DFT results

formula	symmetry	case	functional	result
Mg<sub>4</sub>P<sub>6</sub>N<sub>12</sub>Te	#217	evaluated at temperature T = 300 K	r2SCAN	median v<sub>g</sub> of heat-carrying phonons 4.0 km/s
Ca<sub>4</sub>PNBr<sub>2</sub>	#10	-	PBEsol	lowest zone-centre optic mode frequency (negative when imaginary) 64.57 1/cm
TbCr<sub>4</sub>Al<sub>8</sub>	#139	-	r2SCAN	Tb-projected mean phonon frequency 101 1/cm; Cr-projected mean phonon frequency 218 1/cm; Al-projected mean phonon frequency 261 1/cm
PtSbS	#198	compare: mixture	PBEsol	V<sub>PBEsol</sub> 19.65 Å3/atom; formation energy calculated with the PBEsol functional -0.447 eV atom⁻¹